Formula; Space group; Functional; Result
LiTiON; Pmmn; r²SCAN shifted to the HSE06 gap; "refractive index at long wavelengths 2.70; electronic permittivity 7.28; refractive index at 589 nm 2.97; birefringence at long wavelengths 0.560; birefringence at 589 nm 0.814; onset of direct absorption at 1 per μm 2.40 eV"
Fr2Ga2SeS3; P1, #1; r²SCAN+rVV10 shifted to the HSE06 gap; "refractive index at long wavelengths 2.05; electronic permittivity 4.18; refractive index at 589 nm 2.11; birefringence at long wavelengths 0.123; birefringence at 589 nm 0.137; Abbe number 21"
Hg2Mo2O7; P-1, #2; r²SCAN shifted to the HSE06 gap; "refractive index at long wavelengths 2.39; electronic permittivity 5.72; refractive index at 589 nm 2.53; birefringence at long wavelengths 0.421; birefringence at 589 nm 0.527; Abbe number 12"
BaAlSbS4; P2_1/m, #11; r²SCAN+rVV10 shifted to the HSE06 gap; "refractive index at long wavelengths 2.36; electronic permittivity 5.58; refractive index at 589 nm 2.51; birefringence at long wavelengths 0.049; birefringence at 589 nm 0.063; Abbe number 12"